Q: What does DFT (r2SCAN) give for Co2 Li1 Si1 (No. 225)?
A: The cell volume (16 atoms) is 158.2 Å³ and the volume per atom is 9.889 Å³.

Task: estimate the r2SCAN+rVV10 result for S3 Sb1 Sc1 (No. 11).
Answer: unit cell volume (10 atoms) 232.5 Å³ and volume per atom 23.25 Å³

Task: estimate the DFT (r2SCAN) result for CaCo2Ga (R-3m).
Answer: volume of the unit cell (hexagonal axes) 226.0 Å³, number of formula units Z 3 and volume per atom 18.83 Å³

Q: What does DFT-PBE give for Ge3 Sc2 Y3 (No. 193)?
A: The volume of the unit cell is 369.4 Å³ and the number of formula units Z is 2.